DFT results

Fr1 In1 O8 Se2 in No. 147; r²SCAN; number of electrons in occupied 5s states per In atom 0.5; VBM-referenced center of mass of the occupied In 5s partial DOS -5.91 eV; number of electrons in occupied 5p states per In atom 0.7; VBM-referenced center of mass of the occupied In 5p partial DOS -4.47 eV; number of electrons in occupied 4p states per Se atom 1.4; VBM-referenced center of mass of the occupied Se 4p partial DOS -5.03 eV
C15H16N4O4 in C2221; r2SCAN+rVV10; number of electrons in occupied 2p states per C atom 2.7; VBM-referenced center of mass of the occupied C 2p partial DOS -5.32 eV; number of electrons in occupied 1s states per H atom 0.6; VBM-referenced center of mass of the occupied H 1s partial DOS -6.87 eV; number of electrons in occupied 2p states per O atom 4.8; VBM-referenced center of mass of the occupied O 2p partial DOS -4.82 eV